Calculated properties

- orthorhombic Ba₆As₃O (Cmc2₁, No. 36), at 300 kelvin: r2SCAN+rVV10 (remark: metallic, and in good metals electrons carry most of the heat; the lattice part leaves out scattering by electrons, so may be too high) phonon thermal conductivity 0.88 W/(m K), k_L (no isotope scattering) 0.88 W/(m K), κ_ph with boundary scattering for 100 nm grains 0.67 W/(m K), lattice component of thermal diffusivity 0.83 mm²/s, C_V per unit volume 1.06 MJ/(m³ K), anharmonic phonon line width in % of frequency (heat-capacity-weighted average) 3.0
- alpha-Zr₂N₂S, at 300 kelvin: r2SCAN meta-GGA κ_lat (a axis) 19 W/(m K), lattice thermal conductivity along the b axis 19 W/(m K), κ_L along c 9.1 W/(m K)